AsBaBiMn<sub>2</sub> (I4mm); PBEsol (remark: not the ground state); transverse speed of sound in a polycrystal 2.120 km/s; elastic Debye temperature 250.0 K
Br<sub>5</sub>Ga<sub>2</sub>IK<sub>2</sub> (P1); r2SCAN; transverse speed of sound in a polycrystal 1.073 km/s; elastic Debye temperature 109.9 K
AgCuHgGeSe4 (Aem2); PET-OMat-S (machine-learned potential); transverse speed of sound in a polycrystal 1.611 km/s; elastic Debye temperature 182.3 K
Ni<sub>2</sub>PdTi<sub>6</sub>W<sub>3</sub> (Immm); EAM (force field); transverse speed of sound in a polycrystal 2.350 km/s; elastic Debye temperature 311.3 K
MgPt2In (Pmm2); PBEsol; transverse speed of sound in a polycrystal 1.648 km/s; elastic Debye temperature 218.0 K
AgAlS<sub>2</sub>Se<sub>2</sub>Zn<sub>2</sub> (Fmm2); PBEsol; transverse speed of sound in a polycrystal 2.325 km/s; elastic Debye temperature 279.4 K
MgZnSiS4 (Imma); PET-OMat-S (machine-learned potential); transverse speed of sound in a polycrystal 3.469 km/s; elastic Debye temperature 434.5 K
Hg<sub>2</sub>MgS<sub>3</sub> (Cm), Cm ordering; SevenNet-l3i5 (machine-learned potential); transverse speed of sound in a polycrystal 1.626 km/s; elastic Debye temperature 184.4 K